Within DFT-r2SCAN, La4Ge2Bi (space group I-42d) (remark: the magnetic order is undecided) is found to have a magnetic moment per formula unit of 0.71 μB.